Calculated properties

## C15b MgCu4Sn
r²SCAN results
resistivity temperature coefficient α at 300 K: 0.35 % per K
resistivity ρ at T = 77 K: 1.8 μΩ cm
8 nm wire resistivity at 300 K along the best of three axes: 38 μΩ cm
current-weighted carrier mean free path ℓ (300 K): 26 nm
Drude lifetime τD at T = 300 K: 28 fs
Wiedemann–Franz electronic thermal conductivity at 300 K: 76 W/(m·K)

## G-phase Zr6Ni16Si7
r²SCAN results
resistivity temperature coefficient α at 300 K: 0.39 % per K
resistivity ρ at T = 77 K: 7.5 μΩ cm
8 nm wire resistivity at 300 K along the best of three axes: 100 μΩ cm
current-weighted carrier mean free path ℓ (300 K): 4.1 nm
Drude lifetime τD at T = 300 K: 20 fs
Wiedemann–Franz electronic thermal conductivity at 300 K: 10 W/(m·K)

## Re3N (#187)
r²SCAN results
resistivity temperature coefficient α at 300 K: 0.40 % per K
resistivity ρ at T = 77 K: 1.6 μΩ cm
8 nm wire resistivity at 300 K along the best of three axes: 14 μΩ cm
current-weighted carrier mean free path ℓ (300 K): 6.5 nm
Drude lifetime τD at T = 300 K: 8.8 fs
Wiedemann–Franz electronic thermal conductivity at 300 K: 51 W/(m·K)

## CrB-type HfAl
PBEsol+SOC results
resistivity temperature coefficient α at 300 K: 0.35 % per K
resistivity ρ at T = 77 K: 5.3 μΩ cm
8 nm wire resistivity at 300 K along the best of three axes: 21 μΩ cm
current-weighted carrier mean free path ℓ (300 K): 4.9 nm
Drude lifetime τD at T = 300 K: 8.2 fs
Wiedemann–Franz electronic thermal conductivity at 300 K: 26 W/(m·K)

## NbGa2Al (#119)
r²SCAN results
resistivity temperature coefficient α at 300 K: 0.39 % per K
resistivity ρ at T = 77 K: 2.2 μΩ cm
8 nm wire resistivity at 300 K along the best of three axes: 80 μΩ cm
current-weighted carrier mean free path ℓ (300 K): 38 nm
Drude lifetime τD at T = 300 K: 56 fs
Wiedemann–Franz electronic thermal conductivity at 300 K: 34 W/(m·K)

## DyPt2Si (#62)
r²SCAN results
resistivity temperature coefficient α at 300 K: 0.36 % per K
resistivity ρ at T = 77 K: 13 μΩ cm
8 nm wire resistivity at 300 K along the best of three axes: 84 μΩ cm
current-weighted carrier mean free path ℓ (300 K): 4.0 nm
Drude lifetime τD at T = 300 K: 9.1 fs
Wiedemann–Franz electronic thermal conductivity at 300 K: 11 W/(m·K)

## Nb3AsTe3 (P63/m)
PBEsol+SOC results
resistivity temperature coefficient α at 300 K: 0.36 % per K
resistivity ρ at T = 77 K: 15 μΩ cm
8 nm wire resistivity at 300 K along the best of three axes: 79 μΩ cm
current-weighted carrier mean free path ℓ (300 K): 5.9 nm
Drude lifetime τD at T = 300 K: 18 fs
Wiedemann–Franz electronic thermal conductivity at 300 K: 7.7 W/(m·K)

## ordered Hf0.125Ti0.875N (#225)
r²SCAN results
resistivity temperature coefficient α at 300 K: 0.42 % per K
resistivity ρ at T = 77 K: 1.9 μΩ cm
8 nm wire resistivity at 300 K along the best of three axes: 27 μΩ cm
current-weighted carrier mean free path ℓ (300 K): 3.3 nm
Drude lifetime τD at T = 300 K: 4.6 fs
Wiedemann–Franz electronic thermal conductivity at 300 K: 34 W/(m·K)